calcium selenide in #160 by r2SCAN => unit-cell volume (hexagonal axes) 319.1 Å³, number of formula units Z 6
Ti3VGa2N2 in #156 by r2SCAN => unit cell volume (Z = 1) 100.8 Å³, volume per atom 12.60 Å³